DFT results

Formula	Space group	Method	Result
K<sub>6</sub>Mg<sub>2</sub>O<sub>5</sub>	#12	r²SCAN	electron density of states mass 0.45 m_e; effective density of conduction states at 300 K 7.6e+18 per cm³; distance to the next conduction band 2.10 eV; hole mass 17 m_e; hole density of states mass 15 m_e; effective density of valence states at 300 K 1.5e+21 per cm³
Rb<sub>2</sub>NpS<sub>4</sub>	#139	r²SCAN+rVV10	electron density of states mass 16 m_e; effective density of conduction states at 300 K 1.6e+21 per cm³; distance to the next conduction band of its spin 0.00 eV; hole mass 1.2 m_e; hole density of states mass 1.7 m_e; effective density of valence states at 300 K 5.6e+19 per cm³
C<sub>18</sub>H<sub>16</sub>CoN<sub>6</sub>O<sub>2</sub>S<sub>2</sub>	#2	r²SCAN+rVV10	electron density of states mass 12 m_e; effective density of conduction states at 300 K 1e+21 per cm³; distance to the next conduction band of its spin 0.44 eV; distance to the conduction bottom of the other spin 0.51 eV; hole mass 9.5 m_e; hole mass within layers 11 m_e
LiCuThSe<sub>3</sub>	#63	r²SCAN	electron density of states mass 1.4 m_e; effective density of conduction states at 300 K 4.1e+19 per cm³; distance to the next conduction band 0.00 eV; hole mass 1.2 m_e; hole density of states mass 2.6 m_e; effective density of valence states at 300 K 1.1e+20 per cm³
TlAsO<sub>4</sub>	#63	r²SCAN	electron density of states mass 0.28 m_e; effective density of conduction states at 300 K 3.8e+18 per cm³; distance to the next conduction band 3.35 eV; hole mass 2.1 m_e; hole density of states mass 2.3 m_e; effective density of valence states at 300 K 8.7e+19 per cm³
Cu<sub>11</sub>Mg<sub>4</sub>O<sub>15</sub>	#6	r²SCAN	electron density of states mass 7.8 m_e; effective density of conduction states at 300 K 5.5e+20 per cm³; distance to the next conduction band of its spin 0.01 eV; hole mass 1.6 m_e; hole density of states mass 3.7 m_e; effective density of valence states at 300 K 1.8e+20 per cm³
KLiFeCl<sub>5</sub>	#15	r²SCAN+U+rVV10	electron density of states mass 22 m_e; effective density of conduction states at 300 K 2.7e+21 per cm³; distance to the next conduction band of its spin 0.00 eV; hole mass 12 m_e; hole density of states mass 8.8 m_e; effective density of valence states at 300 K 6.6e+20 per cm³
CaTi<sub>2</sub>O<sub>5</sub>	#55	r²SCAN	electron density of states mass 3.7 m_e; effective density of conduction states at 300 K 1.8e+20 per cm³; distance to the next conduction band 0.00 eV; hole mass 2.7 m_e; hole density of states mass 8.4 m_e; effective density of valence states at 300 K 6.1e+20 per cm³
BaAs<sub>2</sub>Se<sub>4</sub>	#9	r²SCAN+rVV10	electron density of states mass 3.2 m_e; effective density of conduction states at 300 K 1.4e+20 per cm³; distance to the next conduction band 0.10 eV; hole mass 1.1 m_e; hole density of states mass 1.2 m_e; effective density of valence states at 300 K 3.3e+19 per cm³
PdAuF5	C2/c	r²SCAN	electron density of states mass 2.7 m_e; effective density of conduction states at 300 K 1.1e+20 per cm³; distance to the next conduction band of its spin 0.20 eV; hole mass 3.9 m_e; hole density of states mass 3.2 m_e; effective density of valence states at 300 K 1.5e+20 per cm³
RbLiOsBr<sub>6</sub>	#149	r²SCAN+rVV10	electron density of states mass 10 m_e; effective density of conduction states at 300 K 8.5e+20 per cm³; distance to the next conduction band of its spin 0.05 eV; hole mass 8.6 m_e; hole density of states mass 7.3 m_e; effective density of valence states at 300 K 5e+20 per cm³
Sr<sub>5</sub>W<sub>2</sub>N<sub>7</sub>	#2	r²SCAN	electron density of states mass 2.1 m_e; effective density of conduction states at 300 K 7.5e+19 per cm³; distance to the next conduction band 0.06 eV; hole mass 13 m_e; hole density of states mass 8.7 m_e; effective density of valence states at 300 K 6.4e+20 per cm³
Cs<sub>3</sub>NiCl<sub>5</sub>	#2	r²SCAN+U+rVV10	electron density of states mass 31 m_e; effective density of conduction states at 300 K 4.4e+21 per cm³; distance to the next conduction band of its spin 0.02 eV; hole mass 4.9 m_e; hole density of states mass 7.6 m_e; effective density of valence states at 300 K 5.3e+20 per cm³
Fr2PuO2Cl4	C2/m	r²SCAN+rVV10	electron density of states mass 10 m_e; effective density of conduction states at 300 K 8.2e+20 per cm³; distance to the next conduction band of its spin 0.15 eV; distance to the conduction bottom of the other spin 0.32 eV; hole mass 4.1 m_e; hole density of states mass 2.8 m_e
Tl<sub>2</sub>ZnCoF<sub>6</sub>	#225	r²SCAN+U	electron density of states mass 20 m_e; effective density of conduction states at 300 K 2.2e+21 per cm³; distance to the next conduction band of its spin 0.02 eV; hole mass 9.0 m_e; hole density of states mass 8.3 m_e; effective density of valence states at 300 K 6e+20 per cm³
NaSr<sub>3</sub>Be<sub>3</sub>(BO<sub>3</sub>)<sub>3</sub>F<sub>4</sub>	#160	r²SCAN	electron density of states mass 0.54 m_e; effective density of conduction states at 300 K 9.8e+18 per cm³; distance to the next conduction band 1.19 eV; hole mass 2.2 m_e; hole density of states mass 2.1 m_e; effective density of valence states at 300 K 7.6e+19 per cm³
MnC6H2O4N2·2H2O	P-1	r²SCAN+rVV10	electron density of states mass 2.3 m_e; effective density of conduction states at 300 K 8.5e+19 per cm³; distance to the next conduction band of its spin 0.37 eV; hole density of states mass 21 m_e; effective density of valence states at 300 K 2.5e+21 per cm³; distance to the next valence band of its spin 0.12 eV
Li2PbSiS4	I-42m	r²SCAN	electron density of states mass 2.3 m_e; effective density of conduction states at 300 K 8.6e+19 per cm³; distance to the next conduction band 0.45 eV; hole mass 0.59 m_e; hole density of states mass 2.6 m_e; effective density of valence states at 300 K 1e+20 per cm³
BaEu<sub>2</sub>F<sub>8</sub>	#12	r²SCAN	electron density of states mass 35 m_e; effective density of conduction states at 300 K 5.2e+21 per cm³; distance to the next conduction band of its spin 3.73 eV; hole density of states mass 33 m_e; effective density of valence states at 300 K 4.9e+21 per cm³; distance to the next valence band of its spin 0.00 eV
Sr<sub>3</sub>Te<sub>2</sub>S	#164	r²SCAN+rVV10	electron density of states mass 0.96 m_e; effective density of conduction states at 300 K 2.4e+19 per cm³; distance to the next conduction band 1.40 eV; hole mass 0.70 m_e; hole density of states mass 1.1 m_e; effective density of valence states at 300 K 3e+19 per cm³
CuTiF<sub>6</sub>	#2	r²SCAN	electron density of states mass 15 m_e; effective density of conduction states at 300 K 1.5e+21 per cm³; distance to the next conduction band of its spin 1.47 eV; hole mass 15 m_e; hole density of states mass 10 m_e; effective density of valence states at 300 K 8.3e+20 per cm³
Cs2K2HgBi2	R-3m	r²SCAN+rVV10	electron density of states mass 0.24 m_e; effective density of conduction states at 300 K 3e+18 per cm³; distance to the next conduction band 1.16 eV; hole mass 1.6 m_e; hole density of states mass 3.5 m_e; effective density of valence states at 300 K 1.7e+20 per cm³
Ag<sub>3</sub>SiF<sub>7</sub>	#8	r²SCAN	electron density of states mass 0.61 m_e; effective density of conduction states at 300 K 1.2e+19 per cm³; distance to the next conduction band 4.21 eV; hole mass 6.9 m_e; hole density of states mass 7.8 m_e; effective density of valence states at 300 K 5.5e+20 per cm³
Ba<sub>3</sub>TiSn<sub>2</sub>O<sub>9</sub>	#164	r²SCAN	electron density of states mass 0.59 m_e; effective density of conduction states at 300 K 1.1e+19 per cm³; distance to the next conduction band 0.15 eV; hole mass 1.9 m_e; hole density of states mass 6.4 m_e; effective density of valence states at 300 K 4.1e+20 per cm³